crystal, space group, functional, result
Sc4Y3LaSb4, I4mm, PBEsol, unit-cell volume 611.9 Å³; number of formula units Z 2
InAlPSb, Pmm2, PBE, unit-cell volume 112.8 Å³; number of formula units Z 1
AgCsF5, P4/nmm, r2SCAN, unit-cell volume (Z = 2) 263.9 Å³
Mn2CoAl3, P4/mmm, r2SCAN, unit-cell volume 77.94 Å³; number of formula units Z 1; volume per atom 12.99 Å³
Ga2In2PSb3, R3m, r2SCAN, unit-cell volume (hexagonal axes) 709.3 Å³; number of atoms in the cell 24
TiZrGe, Ima2, MACE-MPA-0 (machine-learned potential), unit-cell volume 218.5 Å³; number of formula units Z 4
Cu2Mg2Sr3P4, P-3m1, r2SCAN, unit-cell volume (11 atoms) 239.4 Å³
ordered Mg0.6Zn0.4O, I4/mmm, PBEsol, unit-cell volume 190.4 Å³; number of atoms in the cell 20